First-principles data

ScRhPdCu (Pmmm) by vdW-DF3-opt1 → unit cell volume (4 atoms) 57.75 Å³
NaLiLa4Co2O12 (R-3) by r2SCAN → unit cell volume (hexagonal axes) 698.4 Å³, number of formula units Z 3